First-principles data

At the HSE06 level, orthorhombic Ca(N<sub>3</sub>)<sub>2</sub> in Fddd, no. 70 (temperature: 300) shows a lattice thermal conductivity in its best direction at 300 K by the Boltzmann equation in HSE06 of 2.56 W/(m K), a mean lattice thermal conductivity with one isotope of each element at 300 K by the Boltzmann equation in HSE06 of 2.16 W/(m K), a share of the heat-carrying phonons' scattering that is by four-phonon collisions at 300 K by the Boltzmann equation in HSE06 of 28.0 %, a free path beyond which half of the heat is carried at 300 K by the Boltzmann equation in HSE06 of 4.9 nm, a lattice thermal conductivity along a at 300 K by the Boltzmann equation in HSE06 of 2.56 W/(m K) and a lattice thermal conductivity along b at 300 K by the Boltzmann equation in HSE06 of 2.44 W/(m K).
At the r2SCAN+rVV10 level, monoclinic C<sub>12</sub>H<sub>10</sub>CrO<sub>6</sub> in P2<sub>1</sub>, no. 4 shows an electron density of states mass of 13 m_e, an effective density of conduction states at 300 K of 1.2e+21 per cm³, a distance to the next conduction band of 0.00 eV, a hole mass of 30 m_e, a hole density of states mass of 20 m_e and an effective density of valence states at 300 K of 2.3e+21 per cm³.
At the r2SCAN+rVV10 level, monoclinic TlHgO in C2/m, no. 12 shows a formation energy of -0.50 eV/atom.
At the HSE06 level, interstitial H in half-Heusler YPdBi in F-43m shows a transition level above valence band (0/-1) of 0.00 eV and a transition level below conduction band (0/-1) of 0.30 eV.
At the r²SCAN level, tetragonal SrPd<sub>2</sub>InGa in P4/nmm, no. 129 shows a bulk modulus of 82 GPa.
According to r²SCAN, tetragonal FeRh<sub>4</sub>ZnIn<sub>2</sub> in P4/mmm, no. 123 has a shear modulus of 78.9 GPa, a Young's modulus of 208 GPa, a Poisson ratio of 0.32, a density of 10.6 g/cm³, a hydrostatic bulk modulus of 188 GPa and a universal anisotropy index of 0.29.
According to r2SCAN+rVV10, monoclinic Rb<sub>2</sub>Sc<sub>2</sub>TiS<sub>6</sub> in C2/m, no. 12 has a theoretical band gap of 1.27 eV.
At the r²SCAN level, tetragonal Sc<sub>2</sub>FeRu<sub>4</sub>RhB<sub>2</sub> in P4/mbm, no. 127 shows a field gradient Vzz (B) of 0.46 ×10²¹ V/m², a field gradient's asymmetry (B) of 0.27, a quadrupole coupling size (B) of 0.450 MHz and a highest NQR line (B) of 0.227 MHz.
According to rVV10, C14H10N4Se4 in P-1 (at 1 GPa) has a volume of 11.0 Å³/atom.
At the r²SCAN level, orthorhombic Hf<sub>2</sub>AuAl in Amm2, no. 38 shows a volume of 19.3 Å³/atom.
According to r²SCAN, rhombohedral FeGa in R-3m, no. 166 has a states at the Fermi level per eV per atom of its element (Fe 3d) of 0.73, a states at the Fermi level per eV per atom of its element (Ga 4s) of 0.037 and a states at the Fermi level per eV per atom of its element (Ga 4p) of 0.16.
According to r2SCAN+rVV10, amorphous Hf50La39Si11 oxynitride with 13% N (remark: a learned potential made the glass; this method failed its lab check; its conductivities tend to be low) has a Allen-Feldman thermal conductivity (600 K) of 0.809 W/(m K).
According to LDA, cubic Co<sub>2</sub>NiAl in Fm-3m, no. 225 has a density of states within about 0.4 eV of the Fermi level of 1.177 states/eV per atom, a spin polarisation near the Fermi level of -57.83 % and a largest spin moment on one atom of 0.958 μB.
According to rVV10, monoclinic Sn<sub>2</sub>TiSe<sub>4</sub>Te<sub>2</sub> in C2/m, no. 12 (1.5 GPa) has a lowest optical phonon at the zone centre (negative if imaginary) of -71.77 cm⁻¹.
At the r²SCAN level, orthorhombic ScNiPt in Pnma, no. 62 shows a largest atomic moment of 0.36 μB, a magnetisation of 0.09 T, a size of the spin polarisation at Fermi level of 45 % and a lead of parallel spins over the best other order of 6.5 meV per magnetic atom.
At the HSE06 level, tetragonal Ca<sub>2</sub>InGaAs<sub>2</sub> in P4mm, no. 99 (3 GPa) shows a lowest optical phonon at the zone centre (negative if imaginary) of 51.70 cm⁻¹.